DFT results

CaMgC2N4 (R-3m)
functional: DFT (r2SCAN)
volume of the conventional unit cell (hexagonal axes, 24 atoms): 303.3 Å³
volume per atom: 12.64 Å³

monoclinic RbLiFeO2 (C2/m, #12)
functional: PBE+U
conventional cell volume (20 atoms): 313.0 Å³
volume per atom: 15.65 Å³

triclinic AlInGa6P4As4 (P1, #1)
functional: DFT (PBEsol)
cell volume V: 352.3 Å³
number of formula units Z: 1
volume per atom: 22.02 Å³

zincblende ScN
functional: AM05
unit cell volume (8 atoms): 114.3 Å³